Computed values

crystal & symmetry & theory & resistivity times mean free path, ρλ (mean over directions) [10⁻¹⁶ Ω m²] & resistivity times mean free path, ρλ (in the basal plane) [10⁻¹⁶ Ω m²] & resistivity times mean free path, ρλ (along c) [10⁻¹⁶ Ω m²] & Poisson's ratio (Hill average) & longitudinal speed of sound in a polycrystal [km/s] & transverse speed of sound in a polycrystal [km/s] \\
\hline
Sc2CuSn & P4/mmm & PBEsol & 16.07 & 12.97 & 30.82 & 0.338 & 4.657 & 2.301 \\